Computed values

[r2SCAN+SOC] Al3O3N (Pnma), holes: peak relaxation-time-normalized power factor at room temperature = 12 ×10¹⁰ W/(m K² s), peak relaxation-time-normalized power factor at 600 K = 31 ×10¹⁰ W/(m K² s), peak relaxation-time-normalized power factor at 900 K = 45 ×10¹⁰ W/(m K² s)
[r²SCAN] Ni2CoSi (P2_1/m): average partial charge on nickel by Bader partitioning = -0.16 e, average partial charge on cobalt by Bader partitioning = -0.12 e, average partial charge on silicon by Bader partitioning = 0.45 e